V₃W [Immm] by SevenNet-l3i5 (machine-learned potential) -> cell volume V (8 atoms) 112.7 Å³
NdCu₃Ni₄O₁₂ [R-3] by DFT (r2SCAN) -> volume of the unit cell (hexagonal axes, 60 atoms) 568.2 Å³
Cd4Sn2S3Te3 [P3m1] by DFT (r2SCAN) -> conventional cell volume (12 atoms) 304.6 Å³
IrCoAgAl [F-43m] by DFT-PBE -> cell volume V 227.9 Å³, number of atoms in the cell 16, volume per atom 14.24 Å³